At the r2SCAN+rVV10 level, ScIrS3 (Pnma) shows a density of 6.46 g/cm³, an energy above competing phases of 134 meV/atom and a cohesive energy of 5.44 eV/atom. At the r²SCAN level, WNb5 (C2/m) shows a density of 10.20 g/cm³, a mean distance to the nearest neighbour of 2.808 Å, a lattice constant a of 10.40 Å, a lattice constant b of 3.264 Å, a lattice constant c of 6.560 Å and a β of the conventional cell of 108.6 °. According to r2SCAN+rVV10, 79TiO2–21PbO glass (mol%) (remark: a learned potential made the glass) has a density of 5.12 g/cm³. At the r2SCAN+rVV10 level, Ge13Te87 glass (remark: a learned potential made the glass) shows a density of 5.572 g/cm³, a Young's modulus of 19.817 GPa, a mean coordination of 2.433, a mean bond length of 2.757 Å and a formation energy of 0.096 eV/atom. According to r²SCAN, SrPd4Sb2 (P42/mnm) has a density of 8.91 g/cm³, an energy above competing phases of 31 meV/atom, a cohesive energy of 4.00 eV/atom and a states at Fermi level of 0.46 per eV per atom. At the r²SCAN level, Ti2Cu2BaKS6 (Amm2) shows a density of 4.06 g/cm³, an energy above competing phases of 47 meV/atom, a cohesive energy of 4.58 eV/atom and a states at Fermi level of 0.37 per eV per atom. According to r2SCAN+rVV10, NdCeS2 (R-3m) has a density of 6.08 g/cm³, an energy above competing phases of -2 meV/atom and a states at Fermi level of 0.64 per eV per atom. According to a learned potential, Ge38S62 glass has a density of 2.929 g/cm³, a number density of 37.149 atoms/nm³ and a mean coordination of 2.721. According to r2SCAN+rVV10, Bi2CuInO6 (P1) has a density of 8.77 g/cm³, an energy above competing phases of 92 meV/atom and a cohesive energy of 4.15 eV/atom. According to r²SCAN, Ta2Fe3AlSb (Pnma) has a density of 11.00 g/cm³ and a cohesive energy of 5.29 eV/atom. At the r²SCAN level, YLi3N2 (Ia-3) shows a density of 3.21 g/cm³, an energy above competing phases of 9 meV/atom and a cohesive energy of 4.01 eV/atom. At the r²SCAN level, AlCoMn2 (F-43m) (+1.5% biaxial strain in the (110) plane) (remark: doubtful: the run may have ended in a false, metastable or unconverged electronic or spin state) shows a density of 6.192 g/cm³, a mean distance to the nearest neighbour of 2.547 Å, a shortest distance from Mn to its first shell of neighbours of 2.542 Å and a longest distance from Mn to its first shell of neighbours of 2.606 Å.